{"formula": "K₂SnSe₃", "sg": "P1̄", "xc": "r2SCAN+rVV10", "bulk over shear modulus": 2.11, "longitudinal sound speed [km/s]": 2.75, "transverse sound speed [km/s]": 1.48, "mean sound speed [km/s]": 1.65, "Debye temperature [K]": 154, "minimum lattice thermal conductivity [W/(m K)]": 0.31}